First-principles data

crystal & space group & system & functional & remark & calculated band gap [eV] \\
\hline
cubic Sr2SnPtO6 & Fm-3m & - & EV93 & doubtful: the gap is so narrow that the bands may be crossed or inverted & 0.04 \\
Ag5ScF8 & C2/m & - & HSE06 & - & 2.61 \\
rhombohedral BiScTe3 & R3m & - & HSE06+D3 & - & 0.74 \\
tetragonal Li2CaSiS4 & I-42m & - & HSE06 & - & 3.71 \\
hexagonal Cr2CSn & P63/mmc & using the V2CSn cell parameters & MS1 & - & 0.00 \\
rhombohedral Zn3S2Se & R3m & - & HSE12s & - & 2.89 \\
orthorhombic LaCuSe2 & Pmma & using the LaCuS2 cell parameters & PBEsol & - & 0.00 \\
tetragonal NaLi2MoO4 & P-421m & - & LAK & - & 0.00 \\
monoclinic Cs3K2OsO6 & C2/m & - & HSE06 & - & 1.05 \\
monoclinic ordered BeSnP1.5As0.5 & C2 & - & QSGW & - & 1.57 \\
La0.75Gd1.25O3 & P-3m1 & random-alloy phase & HSE06 & - & 5.42 \\
cubic NiSnGe & F-43m & - & HSE06 & - & 0.00 \\